Computed values

## RhGaSe3 (R3m, No. 160)
r2SCAN+rVV10 results
total spin moment per formula unit: 0.00 μB

## PbLi2Na2O4 (Cmcm, No. 63)
r²SCAN results
total magnetic moment per formula unit: 0.00 μB

## orthorhombic perovskite FeTbO3
r²SCAN results
remark: in its own antiferromagnetic order; 4f moments left out
magnetic moment: 0.00 μB per formula unit

## ZnCoFe4O8 (R3m)
r2SCAN+U results
net magnetic moment per formula unit: 13.00 μB